Computed values

monoclinic Pu2NI3 (C2/m) by r2SCAN+rVV10 → hole mass within layers 27 m_e, hole density of states mass 10 m_e, effective density of valence states at 300 K 8.1e+20 per cm³, distance to the next valence band of its spin 0.00 eV, distance to the valence top of the other spin 1.27 eV